compound	space group	theory	result
cubic lanthanum iron oxide	Pm-3m	PET-OMat-S (machine-learned potential)	cell volume V 61.76 Å³; number of formula units Z 1
tetragonal Mo2Ru4Si5Ti	I4/mmm	rMS-RPBEl	cell volume V (Z = 2) 316.2 Å³; volume per atom 13.18 Å³
cubic MgTiZn2	Fm-3m	r2SCAN+D3(BJ)	cell volume V 247.8 Å³; number of atoms in the cell 16
CoNiAl12	P-1	r²SCAN	cell volume V 210.9 Å³; number of atoms in the cell 14